{"formula": "Eu3ScBi5", "sg": "Cmcm, No. 63", "xc": "PBE+U", "unit cell volume [Å³]": 1141, "number of formula units Z": 4, "volume per atom [Å³]": 31.70}